DFT results

1. α-cristobalite SiO2: DFT-PBEsol (remark: doubtful) unit cell volume (Z = 4) 175.4 Å³, volume per atom 14.61 Å³
2. Ag4NiAu (#123): MACE-MPA-0 (machine-learned potential) unit cell volume 100.9 Å³, number of atoms in the cell 6
3. Ni3Pb2Sn (#164): DFT-r2SCAN cell volume 240.0 Å³, number of atoms in the cell 12, volume per atom 20.00 Å³
4. Hg2Zn3S3Se2 (R3m): vdW-DF3-opt2 cell volume (hexagonal axes) 698.4 Å³, number of atoms in the cell 30, volume per atom 23.28 Å³
5. Ba2Ag2WTe5 (#2): DFT-r2SCAN volume of the conventional unit cell 2659 Å³, number of formula units Z 8
6. WSi (P4/nmm): DFT-r2SCAN cell volume V (Z = 2) 55.88 Å³
7. Hf2AlN (#166): PET-OMat-S (machine-learned potential) cell volume (hexagonal axes, Z = 3) 190.4 Å³, volume per atom 15.86 Å³
8. Rb2PtSe2 (#71): PET-OMat-S (machine-learned potential) volume of the unit cell (Z = 2) 305.9 Å³
9. Na3Li2InO4 (#5): vdW-DF-cx cell volume V 286.2 Å³, number of atoms in the cell 20, volume per atom 14.31 Å³
10. Y3NiHfN5 (#160): DFT-r2SCAN unit-cell volume (hexagonal axes, Z = 3) 427.5 Å³, volume per atom 14.25 Å³
11. W5Al (#65): EAM (force field) cell volume V 196.2 Å³, number of formula units Z 2
12. L12 ScPt3: DFT-PBEsol volume of the unit cell (4 atoms) 61.72 Å³
13. Ti3GeO8 (Immm): HSEsol unit cell volume 236.4 Å³, number of formula units Z 2
14. InGaB3Sb5 (#8): DFT-PBEsol cell volume V 449.1 Å³, number of formula units Z 2
15. Sr3ZnIn2 (#123): DFT-r2SCAN unit cell volume 192.4 Å³, number of atoms in the cell 6, volume per atom 32.07 Å³
16. Sr3RhO5 (Pmc21): DFT-r2SCAN cell volume V (18 atoms) 290.3 Å³
17. Ga3BAs4 (#215): DFT-r2SCAN unit cell volume 162.1 Å³, number of formula units Z 1
18. Na2MgSnBr6 (#146): vdW-DF unit cell volume (hexagonal axes) 964.9 Å³, number of formula units Z 3
19. rock-salt HfC (Fm-3m): DFT-r2SCAN unit-cell volume 99.46 Å³, number of formula units Z 4
20. Tl2BeSiTe4 (#121): r²SCAN+rVV10 conventional cell volume 467.7 Å³, number of formula units Z 2, volume per atom 29.23 Å³
21. Ta5W4Sb3 (#131): r²SCAN+rVV10 cell volume V 415.7 Å³, number of atoms in the cell 24, volume per atom 17.32 Å³
22. CrVO3 (#155): MACE-MPA-0 (machine-learned potential) volume of the conventional unit cell (hexagonal axes) 314.4 Å³, number of atoms in the cell 30
23. C8H4Cl2O2 (#15): rVV10 cell volume V 764.7 Å³, number of atoms in the cell 64
24. In3NAs2 (#119): DFT-r2SCAN unit cell volume 281.9 Å³, number of formula units Z 2
25. FeNi2Rh (P4/mmm): DFT-r2SCAN cell volume V 47.52 Å³, number of formula units Z 1
26. Cr3Si-type Nb3Pt: vdW-DF-cx volume of the unit cell 136.2 Å³, number of atoms in the cell 8, volume per atom 17.03 Å³
27. Ba3SrTaNbO9 (#156): SevenNet-0 (machine-learned potential) cell volume V 243.8 Å³, number of formula units Z 1, volume per atom 16.26 Å³
28. Ti2OsO6 (#14): r²SCAN+U unit cell volume (Z = 2) 190.4 Å³, volume per atom 10.58 Å³
29. Sn2Hg2SeTe3 (#65): DFT-PBEsol volume of the conventional unit cell 444.4 Å³, number of formula units Z 2
30. RhLi7 (Fm-3m): DFT-PBEsol (remark: doubtful) unit cell volume (Z = 4) 485.4 Å³
31. rock-salt VC (#225): DFT-PBEsol unit cell volume 69.72 Å³, number of atoms in the cell 8, volume per atom 8.716 Å³
32. PdIn2 (I4/mcm): DFT-r2SCAN cell volume (Z = 4) 246.0 Å³